| Compound | Symmetry | Theory | Result |
|---|---|---|---|
| KHfSeS | #11 | r2SCAN+rVV10 | volume of the unit cell 184.6 Å³; number of formula units Z 2 |
| SrLaNi4P4 | #123 | r²SCAN | cell volume 164.3 Å³; number of formula units Z 1 |
| Ba7CaO8 | #187 | rigid-ion Morse (force field) | unit cell volume 319.1 Å³; number of formula units Z 1; volume per atom 19.95 Å³ |
| CdMg4S5 | #160 | r²SCAN | volume of the unit cell (hexagonal axes) 694.3 Å³; number of formula units Z 3 |